First-principles data

orthorhombic AmICl (Pnma) by r²SCAN+rVV10 => volume of the conventional unit cell (Z = 4) 349.1 Å³
tetragonal CuAg7 (I4/mmm) by PBEsol => unit-cell volume (Z = 2) 257.0 Å³
chalcopyrite CdGeAs2 (I-42d) by HSE06 => unit cell volume 405.0 Å³, number of formula units Z 4
GaAlAs2 (P3m1) by PBE => unit cell volume (4 atoms) 95.37 Å³